First-principles data

formula	space group	theory	best power factor with electrons, as a mean over directions, by a model fitted to full matrix elements [μW/(cm K²)]
CuPN2	I-42d	a model fitted to full electron-phonon transport (PBEsol, on bands fitted to HSE06's, with spin-orbit coupling)	19